{"formula": "trigonal SrMgAu2Sn2", "sg": "No. 164", "xc": "r2SCAN+SOC", "volume [Å³/atom]": 23.9}
{"formula": "B20 ReSi", "xc": "DFT-HSE06", "remark": "doubtful: it includes the strain energy of another functional's geometry", "formation energy [eV/atom]": -0.36, "expt.": "formation enthalpy -10.2 kcal/mol (cubic)"}